Simulation summary

r2SCAN gives tetragonal Sc2PtAu [P4/mmm] a plasma frequency of 6.46 eV, a rms Fermi velocity of 7.03 ×10⁵ m/s, a resistivity times mean free path of 8.52 ×10⁻¹⁶ Ω m², a lowest plasma frequency of 6.37 eV, a highest plasma frequency of 6.50 eV and a resistivity times mean free path along best axis of 8.37 ×10⁻¹⁶ Ω m².

r²SCAN+rVV10 gives Fm-3m HfO2(110) on F-43m CdS(110) a work of separation of 0.75 J/m², a shortest distance across of 2.18 Å and an interface dipole of -1.16 eV.